{"formula": "trigonal SbTeAt", "sg": "#156", "xc": "r²SCAN+rVV10", "m* of holes parallel to the (001) plane [m_e]": 0.48, "c-axis hole effective mass [m_e]": 0.52}
{"formula": "orthorhombic Ti5FeIr6", "sg": "#71", "case": "193Ir Mössbauer effect", "xc": "r2SCAN", "average isomer shift relative to Ir metal [mm/s]": 1.17}
{"formula": "rhombohedral magnesium aluminum oxide", "sg": "#160", "xc": "r2SCAN", "formation energy relative to the convex hull [meV/atom]": 7, "crystal binding energy relative to isolated atoms [eV per atom]": 6.14, "mass density [g/cm³]": 3.58, "experiment": "MgAl2O4 (Fd-3m): cohesive energy = 6.101 eV per atom; MgAl2O4 (spinel, Fd-3m): density = 3.6 g/cm³ (298 K)"}
{"formula": "Sr2AuGa4Al3", "sg": "P-4m2", "xc": "r2SCAN", "ΔH_f [eV per atom]": -0.5}
{"formula": "beta-oxygen (O)", "xc": "HSE06+D3(BJ)", "hole effective mass m_h* harmonically averaged over directions [m_e]": 4.569, "highest spin magnetic moment among all atomic sites [Bohr magnetons]": 0.830}
{"formula": "hexagonal Mg6RuTe2", "sg": "#189", "xc": "r2SCAN", "optical reflectivity R at 450 nm [%]": 45, "optical reflectivity R at 550 nm [%]": 46, "optical reflectivity R at 633 nm [%]": 46, "optical reflectivity R at 650 nm [%]": 45}
{"formula": "tetragonal Ca2Au3ZnSn4", "sg": "#115", "xc": "r2SCAN", "wavelength at the reflectance minimum [nm]": 620, "reflectance R(λ_dip) [%]": 52}
{"formula": "Sr2IrCu3Sn4", "sg": "P-4m2", "xc": "r2SCAN", "real relative permittivity (n² − k²) at 633 nm": -8.0, "imaginary part of the relative permittivity at 633 nm": 10}
{"formula": "trigonal Cs3SrNp2O9", "sg": "#156", "xc": "r²SCAN+U", "net μ_spin (SOC) [μB per formula unit]": 0.94}
{"formula": "orthorhombic RbCeF4", "sg": "#62", "xc": "r²SCAN+U", "ΔH_f [eV per atom]": -4.0}
{"formula": "orthorhombic CaCu2O3", "sg": "#59", "case": "H(O) (4-fold site), 16.7% H", "xc": "LDA", "density of states within about 0.4 eV of the Fermi energy [states/eV per atom]": 0.234}
{"formula": "monoclinic TlCrP2O7", "sg": "#14", "xc": "r²SCAN+U", "ΔH_f [eV per atom]": -2.3}
{"formula": "tetragonal Pt5SiSb", "sg": "#123", "xc": "r2SCAN", "ΔH_f [eV per atom]": -0.4}
{"formula": "tetragonal Ca3Fe2O5Br2", "sg": "#139", "xc": "rev-vdW-DF2", "density of states within about 0.4 eV of the Fermi energy [states/eV per atom]": 0.448, "spin polarisation in the vicinity of the Fermi level [%]": -42.38, "highest spin magnetic moment among all atomic sites [Bohr magnetons]": 2.745}
{"formula": "rhombohedral La2Au6Ga3", "sg": "#167", "xc": "r2SCAN", "unscreened plasma frequency [eV]": 2.54, "rms electron group velocity at E_F [×10⁵ m/s]": 3.10, "ρ·λ [×10⁻¹⁶ Ω m²]": 26.0, "smallest principal plasma frequency [eV]": 2.38, "highest plasma frequency ω_p in any direction [eV]": 2.82, "electrical resistivity times electron mean free path (ρ·λ) for transport along the best axis [×10⁻¹⁶ Ω m²]": 22.5}
{"formula": "Nb2VO7", "sg": "C2/c", "xc": "r²SCAN+U+rVV10", "remark": "the magnetic order is undecided", "magnetic moment [μB/atom]": 0.1}
{"formula": "trigonal KCaAsI6", "sg": "#149", "xc": "r²SCAN+rVV10", "ΔH_f [eV per atom]": -1.0}
{"formula": "pyrite-type platinum dibismuthide", "case": "Ir as a dilute alloying solute", "xc": "r²SCAN+rVV10", "remark": "it replaces Pt; with a chemical potential of -0.8 eV for the replaced atom", "solution energy referenced to the solute's elemental chemical potential [eV]": 0.00}
{"formula": "SbCl2F5", "sg": "P-1", "xc": "r²SCAN+rVV10", "44 component of the elastic stiffness tensor in Voigt notation [GPa]": 7.0, "55 component of the elastic stiffness tensor in Voigt notation [GPa]": 4.2, "66 component of the elastic stiffness tensor in Voigt notation [GPa]": 4.6, "14 component of the elastic stiffness tensor in Voigt notation [GPa]": 0.1, "15 component of the elastic stiffness tensor in Voigt notation [GPa]": 0.1, "16 component of the elastic stiffness tensor in Voigt notation [GPa]": -0.2}
{"formula": "orthorhombic LaY2Pt", "sg": "#62", "xc": "r2SCAN", "main component V_zz of the EFG tensor at La [×10²¹ V/m²]": -7.02, "quadrupole asymmetry parameter for lanthanum": 0.73, "magnitude of the La quadrupole coupling constant [MHz]": 35.0, "highest NQR transition frequency for La [MHz]": 7.07, "main component V_zz of the EFG tensor at Y [×10²¹ V/m²]": 5.62, "quadrupole asymmetry parameter for yttrium": 0.65}
{"formula": "orthorhombic ScCu2Ag2Sn", "sg": "#44", "case": "1 + 1 superlattice", "xc": "rMS-RPBEl", "remark": "doubtful: it includes the strain energy of another functional's geometry", "ΔH_f [eV per atom]": -0.2}
{"formula": "monoclinic Ba2ZnO2Cl2", "sg": "#12", "xc": "SCAN+rVV10", "remark": "doubtful", "hole effective mass m_h* harmonically averaged over directions [m_e]": 3.119}
{"formula": "trigonal Sn2Sb2Se5", "sg": "#164", "xc": "r²SCAN+rVV10 shifted to the HSE06 gap", "ordinary refractive index at 589 nm": 4.62, "index of refraction along c at a wavelength of 589 nm": 6.33}
{"formula": "monoclinic BaTcO4I", "sg": "#12", "xc": "HSE06", "calculated direct gap E_g^dir [eV]": 1.30, "calculated energy gap including spin-orbit interaction [eV]": 1.09, "calculated smallest direct gap including spin–orbit coupling (SOC) [eV]": 1.22}